Computed values

With HSE06, we obtain for K₂SrBe₂H₈ (space group R3̄m) a calculated min. direct gap of 5.76 eV. With PET-OMat-S+D3(BJ) (machine-learned potential), we obtain for a two-dimensional (2D) nanosheet of Sn₄Se₃S₅ (space group Cm) (N = 2 layers) a cleavage energy of 0.34 J m⁻². Calculations on La2FeMoO8 (space group I-4) with r2SCAN+U yield a volumetric mass density of 5.58 g/cm3 and a decomposition energy (negative if stable) of 89 meV/atom. With rSCAN, we obtain for BeZnS2 (space group P3m1) (+2% uniaxial strain along [0001]) a conduction-band effective mass of 0.51 mₑ. Calculations on BaAuSn₃ (space group I4mm) with r2SCAN yield a ρph(300 K) along the best-conducting direction (r2SCAN) of 14.71 μΩ cm. With r2SCAN+rVV10, we obtain for CsLuO₂ (space group P4/nmm) a cell volume per atom of 20.4 Å3/atom. Calculations on SrSb₂O₂(CO₃)₂ (space group Ccc2) with PBEsol yield a cell volume per atom of 12.9 Å3/atom. Calculations on TaVN (space group P3m1) with LDA yield a N(E) within ~0.2 eV of EF of 0.451 states/eV per atom and a Fermi velocity averaged over the Fermi surface of 4.810 10⁵ m/s. With PBE, we obtain for rock-salt TiN (space group Fm3̄m) (at 10 gigapascals) a calculated electronic band gap of 0.00 eV. Experimentally, TiN (rock-salt (B1), Fm-3m) at ambient pressure has a band gap of 0 eV (a metal, no gap). Calculations on La2Al3SiH2 (space group P1) with r2SCAN yield a volumetric mass density of 4.44 g/cm3, a decomposition energy (negative if stable) of 38 meV/atom, an E_coh of 4.05 eV/atom and an electronic density of states at the Fermi level N(EF) of 0.35 per eV per atom. With an optimally tuned hybrid with spin-orbit coupling, we obtain for Zr(BO₃)F (space group Pmma) a calculated electronic band gap of 6.95 eV. With r2SCAN+rVV10, we obtain for BiB₃O₆ (space group C2) a volumetric mass density of 5.38 g/cm3, a decomposition energy (negative if stable) of 104 meV/atom and an E_coh of 6.12 eV/atom. Experiment gives it a density of 4.9 g/cm³. Calculations on Rb₂SrCl₄ (space group I4/mmm) with r2SCAN+D3 yield a calculated electronic band gap of 5.35 eV. Calculations on SrCaHg₂ (space group Fm3̄m) (wavelength: 633, thickness: 10) with PBEsol, from the optical spectrum yield a free-carrier plasma frequency ωp of 5.41 eV. Calculations on BaCrAsF (space group P4/nmm) with r2SCAN yield a maximum atomic magnetic moment μ_max of 3.23 μB, a μ0M of 0.00 T, an abs(P(EF)) of 0.0 % and an E(lowest non-FM order) − E(FM) of -50 meV per magnetic atom. Calculations on AgScS₂ (space group R3m) with r2SCAN yield a static dielectric constant κ of 18.4.